Calculated properties

Hf4Zr2GaSb2 [Amm2, no. 38]
functional: PET-MAD-S 1.6 (machine-learned potential)
unit cell volume: 386.5 Å³
number of atoms in the cell: 18
volume per atom: 21.47 Å³

Y2CN2O2 [P-3m1, no. 164]
functional: DFT-r2SCAN
volume of the conventional unit cell: 97.39 Å³
number of formula units Z: 1
volume per atom: 13.91 Å³

ScMg2Zn3 [P4/mmm, no. 123]
functional: DFT-r2SCAN
unit cell volume: 105.8 Å³
number of formula units Z: 1

Rb3Hg2Cl2F5 [I4/mmm, no. 139]
functional: DFT-r2SCAN
cell volume (Z = 2): 527.0 Å³
volume per atom: 21.96 Å³

SrCaPt3Zn [R3m, no. 160]
functional: DFT-r2SCAN
cell volume V (hexagonal axes): 344.0 Å³
number of atoms in the cell: 18

SbCl5 [P21/c]
functional: r2SCAN+D3(BJ)
unit-cell volume: 1315 Å³
number of atoms in the cell: 48

Mg3Cu2Cd2P4 [P-3m1, no. 164]
functional: DFT-PBEsol
volume of the conventional unit cell (11 atoms): 189.8 Å³

CuGaSTe [Pmm2, no. 25]
functional: PET-MAD-S 1.6 (machine-learned potential)
conventional cell volume (4 atoms): 91.19 Å³
volume per atom: 22.80 Å³

K3Rb3Bi2 [P-6m2, no. 187]
functional: DFT-PBEsol
unit cell volume: 377.9 Å³
number of atoms in the cell: 8

Ca2ThS3 [P4/nmm]
functional: DFT-r2SCAN
conventional cell volume: 278.3 Å³
number of atoms in the cell: 12
volume per atom: 23.19 Å³

Mo3S4SeTe [Cm]
functional: GFN1-xTB (tight binding)
remark: doubtful: it relaxed to a cell whose proportions differ from the given one's by over 8%
unit cell volume (Z = 2): 333.2 Å³
volume per atom: 18.51 Å³

Hf3VN4 [P-6m2, no. 187]
functional: DFT-HSE06
volume of the conventional unit cell (Z = 1): 86.52 Å³
volume per atom: 10.82 Å³

LaCO3F [P-62m, no. 189]
functional: DFT-r2SCAN
cell volume: 224.4 Å³
number of atoms in the cell: 18

rock-salt GeSe [Fm-3m]
functional: DFT-PBEsol
volume of the unit cell (8 atoms): 171.4 Å³
volume per atom: 21.43 Å³

Rb4AgI5 [Immm, no. 71]
functional: PET-OMat-S+D3(BJ) (machine-learned potential)
conventional cell volume: 870.7 Å³
number of atoms in the cell: 20
volume per atom: 43.54 Å³

Na2InCrO4 [P2/m, no. 10]
functional: r2SCAN+U
unit cell volume (8 atoms): 90.56 Å³
volume per atom: 11.32 Å³